DFT results

Sn2Au3Co3 [Pmm2, #25]
functional: DFT-PBEsol
volume of the unit cell: 125.5 Å³
number of formula units Z: 1

chalcopyrite copper gallium sulfide
functional: RPBE
unit-cell volume: 317.9 Å³
number of atoms in the cell: 16

HfZrO4 (HZO) [Pc, #7]
functional: DFT-PBEsol
unit cell volume (12 atoms): 133.2 Å³

Sn2Lu [Cmcm, #63]
functional: r2SCAN+rVV10
conventional cell volume: 294.7 Å³
number of formula units Z: 4

Al3CuO5 [Cm, #8]
functional: DFT-r2SCAN
volume of the unit cell (54 atoms): 517.3 Å³

Cu2Y2Te [P-6m2, #187]
functional: DFT-PBEsol
unit cell volume: 111.8 Å³
number of formula units Z: 1

TaHg6Te4F9 [R3, #146]
functional: DFT-r2SCAN
volume of the conventional unit cell (hexagonal axes, Z = 3): 1867 Å³
volume per atom: 31.12 Å³

NaLaIn2Cl6 [R3]
functional: DFT-r2SCAN
unit cell volume (hexagonal axes, Z = 3): 952.8 Å³

Mn2CaAs2O10 [Fddd, #70]
functional: PBE+U
unit cell volume: 1484 Å³
number of atoms in the cell: 120

Cd4AgRh [I4/mmm, #139]
functional: DFT-PBE
volume of the unit cell (12 atoms): 274.1 Å³

LuMo6S8 [R-3]
functional: PET-OMat-S (machine-learned potential)
cell volume V (hexagonal axes): 805.7 Å³
number of formula units Z: 3

Zn2AgCuRb2Se4 [C2/m, #12]
functional: DFT-PBEsol
unit cell volume: 517.4 Å³
number of atoms in the cell: 20
volume per atom: 25.87 Å³

InGa2AlO6 [Cm]
functional: DFT-r2SCAN
volume of the conventional unit cell: 220.7 Å³
number of formula units Z: 2
volume per atom: 11.04 Å³

SnBi2S2Te2 [I-4m2]
functional: DFT-PBE
conventional cell volume: 425.4 Å³
number of atoms in the cell: 14

CsNO3 (cesium nitrate) [Pmmn, #59]
functional: r2SCAN+rVV10
unit-cell volume: 167.4 Å³
number of atoms in the cell: 10
volume per atom: 16.74 Å³

Sr4CN4 [Pnma, #62]
functional: DFT-HSE06
cell volume V (36 atoms): 681.5 Å³
volume per atom: 18.93 Å³

TiGeO4 [Cm]
functional: PBEsol+U
conventional cell volume (24 atoms): 281.4 Å³
volume per atom: 11.73 Å³

GaInAg2S4 [I-4, #82]
functional: r2SCAN+rVV10
unit-cell volume: 363.2 Å³
number of formula units Z: 2

MgSiAs2 (magnesium silicon arsenide) [Pna21, #33]
functional: PET-OMat-S (machine-learned potential)
unit cell volume: 387.2 Å³
number of formula units Z: 4

AlYIn2N4 [P3m1, #156]
functional: PET-MAD-S 1.6 (machine-learned potential)
volume of the conventional unit cell (8 atoms): 119.5 Å³

half-Heusler RhZrSb
functional: r2SCAN+rVV10
cell volume V: 247.3 Å³
number of formula units Z: 4

AlCd3B8 [P6/mmm, #191]
functional: DFT-PBEsol
cell volume V (Z = 1): 123.1 Å³

BaLa2In2O7 [P42/mnm]
functional: DFT-r2SCAN
conventional cell volume (48 atoms): 734.4 Å³

CsCl-type CsAu [Pm-3m]
functional: LAK
unit-cell volume: 84.24 Å³
number of atoms in the cell: 2
volume per atom: 42.12 Å³

IrLa2Ge [P21/m, #11]
functional: SevenNet-0 (machine-learned potential)
remark: doubtful: it relaxed to a cell whose proportions differ from the given one's by over 8%
volume of the conventional unit cell: 210.3 Å³
number of atoms in the cell: 8

LiK3Ge4 [Pnma, #62]
functional: DFT-r2SCAN
unit cell volume: 986.9 Å³
number of formula units Z: 4

TiMg [P4/nmm, #129]
functional: DFT-r2SCAN
volume of the unit cell: 77.76 Å³
number of formula units Z: 2

Al2In3SbTe6 [C2/m, #12]
functional: SevenNet-0 (machine-learned potential)
unit-cell volume: 742.2 Å³
number of atoms in the cell: 24

Ga4Al3N3As4 [R3m]
functional: PET-MAD-S 1.6 (machine-learned potential)
unit cell volume (hexagonal axes): 729.3 Å³
number of atoms in the cell: 42
volume per atom: 17.36 Å³

Pb4AuRh [I422, #97]
functional: DFT-PBEsol
cell volume V (Z = 2): 279.1 Å³

Zr3P4 [I-43d, #220]
functional: DFT-r2SCAN
unit cell volume (28 atoms): 491.7 Å³

Pd (palladium)
functional: DFT-r2SCAN
unit cell volume: 59.88 Å³
number of atoms in the cell: 4